Calculated properties

compound  symmetry  method  remark  result
Al2PtIr  P4/mmm  WC  -  volume of the unit cell 56.04 Å³; number of atoms in the cell 4
alpha-quartz GeO2  P3221  PBE+D3  -  unit cell volume 122.6 Å³; number of atoms in the cell 9
CoRu  Pm-3m  MACE-MPA-0 (machine-learned potential)  -  cell volume (Z = 1) 25.09 Å³
ordered ZnS0.5Te0.25Se0.25  I-42m  GGA-PBEsol  -  conventional cell volume 352.6 Å³; number of atoms in the cell 16
Pb2TiHf3  Fmm2  GGA-PBEsol  -  unit cell volume 524.9 Å³; number of formula units Z 4
Bi3SbTe2  C2/c  GGA-PBEsol  -  volume of the conventional unit cell 766.6 Å³; number of formula units Z 4; volume per atom 31.94 Å³
SrAlCmO4  I4mm  r²SCAN  -  unit-cell volume (14 atoms) 171.4 Å³
La4GeP2Se  Imma  GGA-PBEsol  -  unit cell volume (Z = 4) 879.1 Å³; volume per atom 27.47 Å³
Zn3Ca2  Immm  GGA-PBEsol  -  unit cell volume 218.2 Å³; number of atoms in the cell 10
HfTeH2  R-3m  r2SCAN+D3(BJ)  -  unit cell volume (hexagonal axes) 348.5 Å³; number of atoms in the cell 24
Ba4O3F  Pm-3m  SevenNet-0 (machine-learned potential)  -  conventional cell volume (8 atoms) 182.4 Å³; volume per atom 22.80 Å³
InLiI  C2/m  r2SCAN+rVV10  -  unit-cell volume (Z = 8) 687.8 Å³; volume per atom 28.66 Å³
CeLi2K2Se4  C2/m  r2SCAN+rVV10  -  unit-cell volume (18 atoms) 468.0 Å³; volume per atom 26.00 Å³
V3Sc2O8  Cmc21  r²SCAN  -  unit cell volume (Z = 4) 584.0 Å³
AgLiSi2  P-6m2  MACE-MPA-0 (machine-learned potential)  -  unit cell volume 130.1 Å³; number of formula units Z 1; volume per atom 32.52 Å³
NbLaO4  P-4m2  SCAN  -  unit cell volume (Z = 1) 75.24 Å³; volume per atom 12.54 Å³
Ca2Cu2Sn  Cmmm  LDA  doubtful: it relaxed to a cell whose proportions differ from the given one's by over 8%  unit cell volume 209.8 Å³; number of atoms in the cell 10; volume per atom 20.98 Å³
Co5SbTe2  I4/mmm  r2SCAN+rVV10  -  unit cell volume 267.8 Å³; number of atoms in the cell 16; volume per atom 16.74 Å³
ScYK2O4  P2/m  r²SCAN  -  volume of the unit cell (8 atoms) 118.7 Å³; volume per atom 14.84 Å³
KGeSb  P3m1  BEEF-vdW  -  unit cell volume 101.6 Å³; number of atoms in the cell 3
C28H26FeN4O18  P-1  r2SCAN+rVV10  -  cell volume V (77 atoms) 679.1 Å³
C13H19ClINO  P-1  r2SCAN+rVV10  -  cell volume V (72 atoms) 750.2 Å³
Zn4CdO5  Immm  GGA-PBEsol  -  volume of the unit cell 207.3 Å³; number of formula units Z 2
In2AgPTe2  I-4m2  r²SCAN  -  unit cell volume 372.1 Å³; number of formula units Z 2
MgCdCoAs2O8  P1  MACE-MPA-0 (machine-learned potential)  -  unit cell volume (Z = 1) 175.7 Å³; volume per atom 13.51 Å³
RbNaBeF4  P63  GGA-PBEsol  -  cell volume V 230.2 Å³; number of atoms in the cell 14
V2FeBaAgNaO8  P3m1  HSE  -  unit-cell volume (Z = 1) 184.0 Å³; volume per atom 13.14 Å³
ordered YSc0.5Al0.5N2  I-4m2  PET-MAD-S 1.6 (machine-learned potential)  -  conventional cell volume 199.8 Å³; number of atoms in the cell 16; volume per atom 12.49 Å³
NdLiS2  R-3m  GGA-PBE  -  unit-cell volume (hexagonal axes) 266.6 Å³; number of formula units Z 3
AgZrGe2  P4/nmm  r2SCAN+D3(BJ)+SOC  -  unit-cell volume 141.9 Å³; number of formula units Z 2
IrRu3  Pmm2  GGA-PBE  -  conventional cell volume 55.79 Å³; number of atoms in the cell 4
AgYLi2  F-43m  GGA-PBEsol  -  unit cell volume (Z = 4) 325.2 Å³